Calculated properties

| Formula | Space group | Method | Result |
|---|---|---|---|
| Na3Li3MnCl8 | R-3m | r2SCAN+U | distance to the next valence band of its spin 0.09 eV |
| AgCdInS3 | C222_1 | r2SCAN+rVV10 | density 4.87 g/cm³; energy above competing phases 7 meV/atom; cohesive energy 3.36 eV/atom |
| NbRhIr2 | P4/mmm | HSE06 hybrid DFT | lowest optical phonon at the zone centre (negative if imaginary) 143.1 cm⁻¹ |
| W3Cr2 | P4/mmm | r2SCAN meta-GGA | log moment slope with log volume 14.9; hydrostatic bulk modulus 295 GPa |